Calculated properties

crystal, space group, system, method, remark, result
shandite-type Tl2Pd3S2, -, -, r2SCAN+rVV10+SOC, -, density of states N(E) averaged over approximately EF ± 0.4 eV 0.485 states/eV per atom
orthorhombic Cu2LaAsP, No. 65, -, MGGAC, -, density of states N(E) averaged over approximately EF ± 0.4 eV 0.355 states/eV per atom
WNbO4, I41md, -, PBEsol, -, density of states N(E) averaged over approximately EF ± 0.4 eV 0.332 states/eV per atom
cubic Co3V, No. 221, -, HSE06, -, density of states N(E) averaged over approximately EF ± 0.4 eV 0.358 states/eV per atom
tetragonal ordered Mg0.5Zn0.5La, No. 123, "Zr_La, 1 in 16", r2SCAN, -, density of states N(E) averaged over approximately EF ± 0.4 eV 0.890 states/eV per atom
monoclinic VNbB8, No. 12, -, HSE06, -, density of states N(E) averaged over approximately EF ± 0.4 eV 0.251 states/eV per atom; arithmetic mean of the Voigt and Reuss shear moduli 216.2 GPa; Young's modulus (Voigt–Reuss–Hill average) 509.5 GPa; highest Gamma-point phonon wavenumber of the calculated cell 905.3 cm-1; formation energy referenced to the Immm phases of VB4 and NbB4 32.81 meV per atom; Poisson's ratio (Voigt–Reuss–Hill average) 0.178
trigonal Pb7Nb10, No. 162, -1.6% biaxial strain in the (0001) plane, r2SCAN, -, density of states N(E) averaged over approximately EF ± 0.4 eV 0.615 states/eV per atom; ΔE vs. the undeformed cell 6.250 meV per atom; average in-plane stress (tensile positive) -2.894 GPa
YAg8Al4, C2/m, -, GAM, -, density of states N(E) averaged over approximately EF ± 0.4 eV 0.322 states/eV per atom
orthorhombic GaPt3Ba2, No. 25, "V_Pt (q = 0) (next to 3 Pt), 24-atom cell", PBEsol, -, density of states N(E) averaged over approximately EF ± 0.4 eV 0.470 states/eV per atom
rhombohedral Mo2TiSi2C5, No. 160, "V_Ti (q = 0), 40-atom cell", HSE06, -, density of states N(E) averaged over approximately EF ± 0.4 eV 0.274 states/eV per atom
orthorhombic ordered W0.5Mo1.5CuAl5, No. 65, "Al_Mo (q = 0) (next to 12 Al), 32-atom cell", PBEsol, -, density of states N(E) averaged over approximately EF ± 0.4 eV 0.289 states/eV per atom
Na2CoSe2, Ibam, "neutral Se-on-Co antisite, 30-atom cell", PBEsol, not the ground state; doubtful, density of states N(E) averaged over approximately EF ± 0.4 eV 0.636 states/eV per atom; spin polarisation near the Fermi level -26.10 %; total spin moment ms of the cell 8.988 μB; max. atomic spin moment ms 2.109 μB